compound  space group  theory  result
La$_4$AlInO  I4mm  HISS  volume of the conventional unit cell 419.0 Å³; number of atoms in the cell 14; volume per atom 29.93 Å³
PdPbS$_4$  C2/m  r2SCAN+D3(BJ)  volume of the conventional unit cell 251.9 Å³; number of atoms in the cell 12
HfZr$_3$Rh$_4$Cu$_4$Zn$_4$  I222  DFT-PBEsol  volume of the conventional unit cell 474.1 Å³; number of atoms in the cell 32; volume per atom 14.82 Å³
Sc$_5$AlN$_6$  P2/m  PET-OMAD-S (machine-learned potential)  volume of the conventional unit cell 128.3 Å³; number of formula units Z 1